Computed values

[r2SCAN+rVV10] glassy (SiO2)0.901(Al2O3)0.055(P2O5)0.044 (remark: a learned potential made the glass): isochoric specific heat capacity from harmonic phonons at 500 K = 0.970 J g⁻¹ K⁻¹, isochoric specific heat capacity from harmonic phonons at 600 K = 1.04 J g⁻¹ K⁻¹